Calculated properties

Ti$_2$TaRu$_3$ [P4/mmm, tetragonal] by vdW-DF-cx (remark: doubtful) -> density of states within about 0.2 eV of the Fermi level 0.548 states/eV per atom